Within PBE, trigonal Mg6SeTe5 in P3m1 is found to have a cell volume of 397.4 Å³ and a number of atoms in the cell of 12.
TiCoGa5 in P4/mmm was studied in r2SCAN+rVV10, where its cell volume (7 atoms) equals 103.4 Å³.
Within PBEsol, tetragonal LiInO2 in I4_1/amd is found to have a cell volume (16 atoms) of 174.5 Å³ and a volume per atom of 10.91 Å³.
triclinic RuAs2Te in P-1 was studied in r2SCAN, where its cell volume equals 340.8 Å³ and its number of atoms in the cell equals 16.